Calculated properties

Within DFT-r2SCAN, Se3 Y4 Zn1 (space group I4/mmm, No. 139) is found to have an average net Bader charge per Y atom of 1.67 e, an average net Bader charge per Zn atom of -1.90 e and an average net Bader charge per Se atom of -1.59 e. Within DFT-r2SCAN, Cu2Au2Bi (space group P4/mbm) is found to have an imaginary part of the interband dielectric function at 3 eV of 13 and an imaginary part of the interband dielectric function at 5 eV of 6.2. Within r2SCAN+rVV10 with HSE06 band edges, palladium selenite (space group P2_1/m, No. 11) is found to have a p-type limit of EF − EV of -0.29 eV and an n-type doping limit (E_CBM − EF) of 0.54 eV. Cu1 Pt2 Zn6 (space group C2/m, No. 12) was studied in DFT-r2SCAN, where its width of the hyperbolic frequency range equals 0.00 eV and its avg. Im ε_inter for λ from 800 to 2500 nm equals 39. glassy Hf0.65Al0.35O1.825 was studied in r2SCAN+rVV10 (remark: a learned potential made the glass), where its optical dielectric constant equals 3.90 and its static relative permittivity equals 16.5. Vac_O in O2 S1 Se1 Sr2 Zn2 (space group P3m1, No. 156) (defect on 1c at 2/3, 1/3, 0.94, in the growth limit where it forms most readily) was studied in r2SCAN with HSE06 band edges (remark: further charges may be stable), where its defect formation energy at mid-gap equals 1.60 eV. Within DFT-r2SCAN, N1 Nb8 (space group P4_2/mnm, No. 136) (remark: metallic, and in good metals electrons carry most of the heat) is found to have a K/μ of 3.55, a longitudinal acoustic velocity of 5.66 km/s, a transverse elastic wave velocity vt of 2.56 km/s, an average elastic wave velocity vm of 2.89 km/s, a Debye temperature θD of 336 K and a minimum lattice thermal conductivity κ_min of 0.92 W/(m·K). Within DFT-r2SCAN, Ba2 Gd2 O13 Si4 (space group C2/c, No. 15) (at 600 kelvin) is found to have a size of cubic forces relative to harmonic forces in per cent for classical thermal motion of 20, a four-phonon percentage of the total scattering rate of heat-carrying phonons of 12 and a percentage contribution of tunneling to thermal conductivity of 32.